Calculated properties

Compound  Symmetry  Functional  Result
CsIn4Br5  I4/mmm  r2SCAN+rVV10  Cs 5p PDOS per atom integrated over occupied states 6.0; occupied Cs 5p band centre relative to the VBM -7.97 eV; In 5s PDOS per atom integrated over occupied states 1.9; occupied In 5s band centre relative to the VBM -3.00 eV; In 5p PDOS per atom integrated over occupied states 0.8; Br 4p PDOS per atom integrated over occupied states 5.4
Rb3MgMn2F9  P-3m1  r2SCAN+U  Rb 4p PDOS per atom integrated over occupied states 6.0; occupied Rb 4p band centre relative to the VBM -9.11 eV; Mn 3d PDOS per atom integrated over occupied states 5.1; occupied Mn 3d band centre relative to the VBM -1.54 eV; F 2p PDOS per atom integrated over occupied states 5.8; occupied F 2p band centre relative to the VBM -3.71 eV
Ti4CN2  Cmcm  r2SCAN meta-GGA  Ti 3d PDOS per atom integrated over occupied states 2.7; centre of gravity of the occupied Ti 3d states with respect to the Fermi energy -2.92 eV; C 2p PDOS per atom integrated over occupied states 3.4; centre of gravity of the occupied C 2p states with respect to the Fermi energy -3.73 eV; N 2p PDOS per atom integrated over occupied states 4.1; centre of gravity of the occupied N 2p states with respect to the Fermi energy -5.53 eV
Pd2CuGa  I4/mmm  r2SCAN meta-GGA  Ga 4p PDOS per atom integrated over occupied states 2.2; centre of gravity of the occupied Ga 4p states with respect to the Fermi energy -4.11 eV
LaAu4Al8Ge  I4/mmm  r2SCAN meta-GGA  Al 3p PDOS per atom integrated over occupied states 2.2; centre of gravity of the occupied Al 3p states with respect to the Fermi energy -3.92 eV; Ge 4s PDOS per atom integrated over occupied states 1.3; centre of gravity of the occupied Ge 4s states with respect to the Fermi energy -9.13 eV; Ge 4p PDOS per atom integrated over occupied states 3.1; centre of gravity of the occupied Ge 4p states with respect to the Fermi energy -3.36 eV
C19H15BiO4S  P-1  r2SCAN+rVV10  H 1s PDOS per atom integrated over occupied states 0.7; occupied H 1s band centre relative to the VBM -6.15 eV; C 2p PDOS per atom integrated over occupied states 2.8; occupied C 2p band centre relative to the VBM -5.11 eV; Bi 6s PDOS per atom integrated over occupied states 1.8; occupied Bi 6s band centre relative to the VBM -9.33 eV
KAu(NO3)4  P2_1/c  r2SCAN meta-GGA  O 2p PDOS per atom integrated over occupied states 4.4; occupied O 2p band centre relative to the VBM -3.19 eV
CaLaPd2Pt6B2  P6/mmm  r2SCAN meta-GGA  La 5d PDOS per atom integrated over occupied states 2.0; centre of gravity of the occupied La 5d states with respect to the Fermi energy -4.04 eV; La 4f PDOS per atom integrated over occupied states 0.2; centre of gravity of the occupied La 4f states with respect to the Fermi energy -3.04 eV; Pd 4d PDOS per atom integrated over occupied states 9.4; centre of gravity of the occupied Pd 4d states with respect to the Fermi energy -2.24 eV
Ti4SnC2P  P-6m2  r2SCAN meta-GGA  Ti 3d PDOS per atom integrated over occupied states 2.8; centre of gravity of the occupied Ti 3d states with respect to the Fermi energy -2.54 eV; Sn 5s PDOS per atom integrated over occupied states 1.5; centre of gravity of the occupied Sn 5s states with respect to the Fermi energy -7.66 eV; Sn 5p PDOS per atom integrated over occupied states 2.9; C 2p PDOS per atom integrated over occupied states 3.4
Cu2AuAl  I4/mmm  r2SCAN meta-GGA  Cu 3d PDOS per atom integrated over occupied states 9.8; centre of gravity of the occupied Cu 3d states with respect to the Fermi energy -3.08 eV; Au 5d PDOS per atom integrated over occupied states 9.6; centre of gravity of the occupied Au 5d states with respect to the Fermi energy -5.77 eV; Al 3p PDOS per atom integrated over occupied states 2.6; centre of gravity of the occupied Al 3p states with respect to the Fermi energy -4.36 eV
C14H20N2S2  P-1  r2SCAN+rVV10  S 3p PDOS per atom integrated over occupied states 4.1; occupied S 3p band centre relative to the VBM -2.02 eV
BaPt6B2  P6/mmm  r2SCAN meta-GGA  Ba 5p PDOS per atom integrated over occupied states 6.0; centre of gravity of the occupied Ba 5p states with respect to the Fermi energy -12.52 eV; Pt 5d PDOS per atom integrated over occupied states 9.0; centre of gravity of the occupied Pt 5d states with respect to the Fermi energy -3.27 eV; B 2p PDOS per atom integrated over occupied states 2.5; centre of gravity of the occupied B 2p states with respect to the Fermi energy -5.16 eV